formula & symmetry & functional & calculated direct band gap [eV] & observed \\
\hline
B1 potassium bromide & - & PBE0@PBE & 6.423 & band gap 7.4 eV (rock salt, mostly low-temperature values) \\
MgHg2S2Se & P3m1 & HSE06@PBE & 0.967 & - \\